Computed values

Compound & Space group & System & Functional & Remark & Result \\
\hline
AcAl2 & P6/mmm & - & r²SCAN & - & average volume per atom 28 Å³/atom \\
cubic GePd3 & No. 221 & - & r²SCAN & - & bulk modulus B 178 GPa \\
BaRuGa3 & Pm-3m & - & r²SCAN & - & real part of the dielectric function at 633 nm 13; absorptive part ε_2 of the complex permittivity for 633 nm light 14 \\
monoclinic Al2RuSc & No. 11 & - & r²SCAN & - & EFG tensor eigenvalue V_zz for Sc -3.62 ×10²¹ V/m²; asymmetry parameter η of the Sc EFG tensor 0.60; modulus of the scandium nuclear quadrupole coupling e²Qq/h 19.2 MHz; highest nuclear quadrupole resonance frequency of scandium 3.96 MHz; EFG tensor eigenvalue V_zz for Ru -5.78 ×10²¹ V/m²; asymmetry parameter η of the Ru EFG tensor 0.39 \\
monoclinic Na3O6Rb2Re & No. 12 & interstitial Rb (Rb_i) & r2SCAN with HSE06 band edges & further charges may be stable & number of unpaired electrons (q = +1) 0.00; number of unpaired electrons (q = 0) 1 \\
PtCu6Ag & P4/mmm & - & r²SCAN & - & ħω_p 6.19 eV; rms Fermi velocity ⟨v_F²⟩^(1/2) 8.78 ×10⁵ m/s; electrical resistivity times electron MFP 11.8 ×10⁻¹⁶ Ω m²; lowest free-carrier plasma energy 6.16 eV; maximum plasma energy ħω_p 6.24 eV; ρ_0λ along the best axis 11.5 ×10⁻¹⁶ Ω m² \\
MgZrCo & Cmcm & - & r2SCAN+rVV10 & - & calculated E_g 0.0 eV \\
cubic IrPdScZr & No. 216 & - & r²SCAN & - & ħω_p 4.75 eV; rms Fermi velocity ⟨v_F²⟩^(1/2) 5.06 ×10⁵ m/s; electrical resistivity times electron MFP 11.7 ×10⁻¹⁶ Ω m² \\
tetragonal PPdRu & No. 129 & - & GGA-PBEsol & - & wavenumber of the lowest-lying optical phonon at the Brillouin zone centre (negative if imaginary) 27.89 cm⁻¹ \\
orthorhombic As2Cd3CsPZn & No. 69 & - & N12 & - & E_f -0.2 eV atom⁻¹ \\
orthorhombic BiMgPSr2 & No. 36 & - & r2SCAN+rVV10 and r2SCAN & - & elastic constant C44 23.9 GPa; elastic constant C55 30.3 GPa; elastic constant C66 25.6 GPa \\
tetragonal AuSrZn3 & No. 107 & - & r²SCAN & - & G-modulus 16.4 GPa; Young's modulus 45.4 GPa; Poisson's coefficient ν 0.38; ρ 7.75 g/cc; inverse volume compressibility 63.7 GPa; A^U 1.3 \\